Calculations on SrBaTi2O6 (space group Amm2) with revPBE yield a volume of the conventional unit cell of 264.1 Å³ and a number of atoms in the cell of 20.
With PET-OMAD-S (machine-learned potential), we obtain for Li2PbNAs (space group No. 123) a unit cell volume of 79.94 Å³ and a number of atoms in the cell of 5.
Calculations on PdZr2 (space group No. 140) with BEEF-vdW yield a volume of the unit cell (12 atoms) of 246.2 Å³.
With PET-MAD-S 1.6 (machine-learned potential), we obtain for BaIn4Bi2 (space group No. 136) a unit-cell volume of 449.1 Å³, a number of atoms in the cell of 14 and a volume per atom of 32.08 Å³.
With r²SCAN+rVV10, we obtain for GeSiTe3 (space group C2/c) a unit cell volume (40 atoms) of 1409 Å³.
With LDA, we obtain for Pd2InTi (space group P4/mmm) a unit cell volume (4 atoms) of 63.46 Å³.
Calculations on BaTe3 (space group Pmma) with r²SCAN+rVV10 yield a cell volume of 293.2 Å³ and a number of formula units Z of 2.
Calculations on Ti2STe3 (space group No. 6) with rev-vdW-DF2 yield a unit-cell volume of 149.9 Å³ and a number of formula units Z of 1.
With r²SCAN+D3(BJ), we obtain for Zn2In2S5 (space group No. 160) a volume of the unit cell (hexagonal axes) of 587.0 Å³ and a number of atoms in the cell of 27.
With vdW-DF-C09, we obtain for Cd3Sn5Se8 (space group No. 42) a cell volume of 1707 Å³, a number of atoms in the cell of 64 and a volume per atom of 26.68 Å³.
With PET-MAD-S 1.6 (machine-learned potential), we obtain for Sc4YN5 (space group No. 12) a cell volume V of 239.4 Å³ and a number of atoms in the cell of 20.
With LDA, we obtain for Cs2Na2TiTe4 (space group No. 21) a unit cell volume of 675.4 Å³ and a number of formula units Z of 2.
With r2SCAN, we obtain for Ni8PdP2 (space group No. 2) a cell volume V of 122.5 Å³, a number of formula units Z of 1 and a volume per atom of 11.14 Å³.
Calculations on VNi6Cd (space group No. 123) with PET-OMat-S (machine-learned potential) yield a cell volume V (Z = 1) of 96.03 Å³.
Calculations on Y3Mg2Ir3Zn (space group No. 38) with r2SCAN yield a unit cell volume (Z = 2) of 358.2 Å³.
Calculations on CuHf2O5 (space group P21/c) with r2SCAN yield a conventional cell volume (64 atoms) of 718.1 Å³.
With HSE06+D3(BJ), we obtain for Te (space group No. 76) a volume of the conventional unit cell (4 atoms) of 123.0 Å³.
With PBEsol, we obtain for LaAgMgGa4 (space group No. 123) a cell volume V (Z = 1) of 144.7 Å³.
Calculations on Mg3S2Te (space group No. 164) with CHGNet 0.3.0 (machine-learned potential) yield a cell volume (Z = 2) of 248.3 Å³.
With LDA, we obtain for As (space group Pm-3m) a unit cell volume of 19.23 Å³ and a number of atoms in the cell of 1.
Calculations on SrAlGe (space group P-6m2) with r2SCAN yield a cell volume (3 atoms) of 76.23 Å³.
Calculations on In3Ga5As8 (space group No. 160) with PBEsol yield a cell volume V (hexagonal axes, 48 atoms) of 1188 Å³ and a volume per atom of 24.75 Å³.
Calculations on ZnPt2In (space group Pmm2) with r²SCAN+SOC yield a unit cell volume (Z = 1) of 64.07 Å³.
Calculations on BaAgZn2 (space group No. 166) with PBEsol yield a cell volume V (hexagonal axes, 12 atoms) of 295.3 Å³ and a volume per atom of 24.61 Å³.